First-principles data

We ran DFT-HSE06 on RbTlRhF6 (P312) and found that its theoretical band gap is 0.81 eV.
When Ag₄Au (I4/m) is calculated with PET-MAD-S 1.6 (machine-learned potential), the elastic constant C44 is 39.78 GPa, the Poisson's ratio (Hill average) is 0.364, the longitudinal speed of sound in a polycrystal is 3.295 km/s, the transverse speed of sound in a polycrystal is 1.525 km/s and the elastic Debye temperature is 196.9 K.
We ran DFT-r2SCAN on alpha-AlCaBaF₇ and found that its formation energy is -4.13 eV/atom.
We ran DFT-r2SCAN on Co₂₁Mn₂B₆ (Fm3̄m) and found that its site moments (Mn) is 3.46 μB and its site moments (B) is -0.13 μB.
When RhCu6Au (P4/mmm) is calculated with DFT-r2SCAN, the colour CIELAB (L*) is 84, the colour CIELAB (a*) is 0.00, the colour CIELAB (b*) is 4 and the colour CIELAB (C*) is 4.
When Al₂Co₃Fe (P4/mmm) is calculated with DFT-r2SCAN, the field gradient Vzz (Fe) is 0.98 ×10²¹ V/m², the field gradient's asymmetry (Fe) is 0.00, the field gradient Vzz (Al) is -0.12 ×10²¹ V/m², the field gradient's asymmetry (Al) is 0.00, the quadrupole coupling size (Al) is 0.430 MHz and the highest NQR line (Al) is 0.129 MHz.
When InPd₅Si (P4/mmm) is calculated with DFT-r2SCAN, the plasma frequency is 5.34 eV, the rms Fermi velocity is 8.00 ×10⁵ m/s, the resistivity times mean free path is 14.4 ×10⁻¹⁶ Ω m², the lowest plasma frequency is 5.28 eV, the highest plasma frequency is 5.48 eV and the resistivity times mean free path along best axis is 12.8 ×10⁻¹⁶ Ω m².
We ran DFT-r2SCAN on MgSiO₃ (Pbcn) (T = 600 K) and found that its lattice thermal conductivity (a) is 2.1 W/(m K), its lattice thermal conductivity (b) is 2.3 W/(m K) and its lattice thermal conductivity (c) is 5.0 W/(m K).